Calculated properties

V₃La₂Rb₃O₁₂ [#15] by r²SCAN → unit cell volume 1328 Å³, number of formula units Z 4
Ga₂Hg₃I₂ [#10] by r²SCAN+rVV10 → unit cell volume (7 atoms) 221.5 Å³
ScAuAl [P-62c] by r²SCAN → unit cell volume 331.0 Å³, number of atoms in the cell 18
Sr₂NCl [#166] by PBE+D3(BJ) → unit cell volume (hexagonal axes) 273.9 Å³, number of formula units Z 3